DFT results

Li4BiMnO6 in C2, No. 5 by r2SCAN+U → Weiss temperature -23 K
Zr3MnN in Cmcm, No. 63 by r²SCAN (remark: With all its spins parallel, the crystal lies 41 meV per spin above this order in r2SCAN, which is far less than in the model. So its spins don't follow the model, and none of these values can be relied on) → Weiss temperature -322 K
Ti4Ni3Pd2 in C2/m, No. 12 by r²SCAN → Weiss temperature 287 K
MgNi3F8 in R-3m, No. 166 by r2SCAN+U+rVV10 → Weiss temperature 6.5 K